First-principles data

Task: estimate the PET-OMat-S (machine-learned potential) result for CoIrMo2 [No. 156].
Answer: volume of the conventional unit cell 57.35 Å³ and number of atoms in the cell 4

Q: What does vdW-DF2 give for Ag3InSr2 [No. 8]?
A: The volume of the conventional unit cell is 358.2 Å³ and the number of atoms in the cell is 12.

Q: What does r²SCAN give for Cu2Se4SnSr [No. 121]?
A: The volume of the conventional unit cell is 403.0 Å³, the number of atoms in the cell is 16 and the volume per atom is 25.19 Å³.

Task: estimate the r²SCAN result for double perovskite Ba2HoO6Sb.
Answer: volume of the conventional unit cell (40 atoms) 595.2 Å³ and volume per atom 14.88 Å³

Task: estimate the HSE06 result for AgSe2Zr [No. 164].
Answer: volume of the conventional unit cell 86.55 Å³, number of formula units Z 1 and volume per atom 21.64 Å³

Task: estimate the MACE-MPA-0 (machine-learned potential) result for Au4Mo [No. 166].
Answer: volume of the conventional unit cell (hexagonal axes) 261.4 Å³ and number of formula units Z 3

Task: estimate the MACE-MPA-0 (machine-learned potential) result for brookite (O2Ti).
Answer: volume of the conventional unit cell (24 atoms) 265.8 Å³ and volume per atom 11.08 Å³

Q: What does r²SCAN give for AsPdSe [No. 198]?
A: The volume of the conventional unit cell (12 atoms) is 231.9 Å³.

Task: estimate the PBEsol result for Ga2NP [No. 26].
Answer: volume of the conventional unit cell (8 atoms) 122.5 Å³

Q: What does r2SCAN+rVV10 give for CsRbSr2As2 [P4mm]?
A: The volume of the conventional unit cell is 238.1 Å³, the number of formula units Z is 1 and the volume per atom is 39.69 Å³.

Q: What does LDA give for CuNiSb2 [No. 164]?
A: The volume of the conventional unit cell (Z = 1) is 70.43 Å³.

Q: What does WC give for Ba4HfSnO8 [C2/m]?
A: The volume of the conventional unit cell (Z = 2) is 459.7 Å³.

Task: estimate the r2SCAN+rVV10 result for InTe3V [No. 12].
Answer: volume of the conventional unit cell 605.8 Å³, number of formula units Z 4 and volume per atom 30.29 Å³

Q: What does PBEsol give for ordered Mg0.5Zn0.5O [No. 166]?
A: The volume of the conventional unit cell (hexagonal axes, 24 atoms) is 228.7 Å³.

Q: What does r²SCAN give for CoOs3Re4 [No. 38]?
A: The volume of the conventional unit cell (16 atoms) is 222.2 Å³.

Q: What does SevenNet-l3i5 (machine-learned potential) give for ordered Ga0.8Al0.2P0.2As0.8 [No. 119]?
A: The volume of the conventional unit cell is 461.8 Å³ and the number of atoms in the cell is 20.

Q: What does r2SCAN+U give for MgMnScO4 [Imma]?
A: The volume of the conventional unit cell is 319.5 Å³ and the number of formula units Z is 4.

Task: estimate the PBEsol result for Ag3SbTe4 [No. 12].
Answer: volume of the conventional unit cell 408.7 Å³, number of atoms in the cell 16 and volume per atom 25.55 Å³

Q: What does HSE06 give for Hf4Mo [C2/m]?
A: The volume of the conventional unit cell is 210.9 Å³, the number of formula units Z is 2 and the volume per atom is 21.09 Å³.

Q: What does r²SCAN give for ordered Zn0.5Cd0.5Te [No. 26]?
A: The volume of the conventional unit cell (8 atoms) is 254.4 Å³ and the volume per atom is 31.80 Å³.

Task: estimate the HSE06 result for Eu3TiPt4 [P4/mmm].
Answer: volume of the conventional unit cell (Z = 1) 170.0 Å³

Q: What does r²SCAN give for CoMoTi2 [No. 123]?
A: The volume of the conventional unit cell (4 atoms) is 58.08 Å³.

Q: What does PBEsol give for B2FeNi3 [No. 42] (remark: not the ground state)?
A: The volume of the conventional unit cell (Z = 4) is 204.9 Å³.

Q: What does OFR2 give for Pt2RhZn4 [No. 139]?
A: The volume of the conventional unit cell is 211.5 Å³ and the number of atoms in the cell is 14.